{"formula": "Br1 Fr2 I4 Li3", "sg": "C2/m", "xc": "DFT (r2SCAN)", "static dielectric constant ε0": 10.1}
{"formula": "Ce2 Hf1 K3 S6", "sg": "C2/m", "xc": "r²SCAN+rVV10", "density of states at the Fermi level with spin-orbit coupling [per eV per atom]": 0.49}